DFT results

Task: estimate the DFT (PBEsol) result for manganese tetraboride (Immm) (remark: other calculations of this phase find no net moment).
Answer: net moment per formula unit 0.53 μB

Q: What does r2SCAN meta-GGA give for NiAs-type chromium antimonide (P6$_{3}$/mmc) (remark: other calculations of this phase find no net moment)?
A: The net moment per formula unit is 3.09 μB.